Sr2ZnPdO5 (Cmc21), Li_Sr, 4a position, fractional coordinates 0, 0.1, 0, equilibrated with the crystal's decomposition phases by r2SCAN with HSE06 band edges -> defect formation energy E^f for a mid-gap Fermi level 1.18 eV
Ge2SbS3 (P21/m) by r2SCAN+rVV10 -> bare conduction-electron plasma energy E_p 1.91 eV, minimum unscreened ħω_p over polarizations 0.73 eV, lowest plasmon excitation energy 0.77 eV, spectral width of the transmission window above the plasmon 0.15 eV, total solar absorptance of an opaque surface 64 %, daylight transmission at 10 nm thickness 46 %